Simulation summary

| Crystal | Space group | Case | Functional | Remark | Result | expt. |
|---|---|---|---|---|---|---|
| CdHgZn2Se4 | Pm | neutral Zn vacancy (site 2 of 2), 32-atom cell, from the pure elements | DFT-PBEsol | - | formation enthalpy 2.9 eV | - |
| polar orthorhombic zirconium(IV) oxide | - | - | HSE12s+SOC | - | theoretical maximum bandgap in the neighbourhood of the Fermi energy 5.891 eV; theoretical electronic gap between occupied and empty levels 5.891 eV | ZrO2 (phase not stated): band gap = 5.8 eV (gate oxide) |
| Ca3Ga2Sn4 | No. 12 | - | DFT-r2SCAN | - | mean atoms-in-molecules (AIM) basin volume for Ca 15.8 Å3; mean atoms-in-molecules (AIM) basin volume for Ga 22.7 Å3; mean atoms-in-molecules (AIM) basin volume for Sn 37.6 Å3 | - |
| Li4SrCa2Si2N6 | No. 12 | temperature: 300 | Boltzmann equation in PET-MAD, on a structure that the potential relaxed and DFT didn't | - | directionally averaged lattice contribution to the thermal conductivity at 300 K (MLFF + BTE) 3.29 W m-1 K-1; highest principal lattice thermal conductivity at 300 K from the Peierls–Boltzmann equation with a machine-learned force field 3.94 W m-1 K-1; phonon thermal conductivity κ_ph in the direction where it is lowest, from the Boltzmann equation with an ML potential at 300 K 2.72 W m-1 K-1; κ_L anisotropy (max/min) at 300 K from the phonon BTE with an ML potential 1.44; orientation-averaged phonon thermal conductivity at 300 K excluding phonon-isotope scattering (BTE with MLIP force constants) 3.34 W m-1 K-1; phonon ⟨Γ/ω⟩ at 300 K (MLIP, BTE) 2.40 % | - |
| Ta4W3Fe (001) | No. 47 | TaFe-terminated, with TaW beneath and, on the other side, TaW-terminated, with TaW and TaW beneath | DFT-r2SCAN | - | average surface energy of the two slab faces 2.81 J m⁻²; directionally averaged mean tensile surface stress f 3.4 N/m | - |
| MoNi | P4/nmm | - | DFT-PBEsol | - | frequency of the lowest Γ-point optical mode (negative values denote imaginary frequencies) 53.87 1/cm | - |
| Zn4V2O9 | No. 4 | lithium on the zinc site (Li_Zn), on the 2a site, fractional coordinates 0.26, 0.38, 0.74 | r²SCAN with HSE06 band edges | - | ZPL position for electron capture by a center of charge 0 3.14 eV; lattice relaxation energy for electron capture by the 0 charge state 1.00 eV; average phonon energy ⟨ħω⟩ for electron trapping at a defect of charge 0 42 meV; lower limit of the Huang-Rhys parameter for electron capture at q = 0 24.0; classical electron capture barrier for charge state 0 1.14 eV; peak emission energy E_em for electron capture at charge 0 (if radiative) 2.14 eV | - |
| tritin tetraoxide | No. 135 | carbon on the oxygen site (CO), 8h position, fractional coordinates 0.1, 0.62, 0 | DFT-HSE06 | further charges may be stable | trap level E_t − E_v (0/1−) 0.73 eV; trap depth E_c − E_t (0/1−) 1.63 eV; trap level E_t − E_v (1−/2−) 1.23 eV; trap depth E_c − E_t (1−/2−) 1.13 eV | - |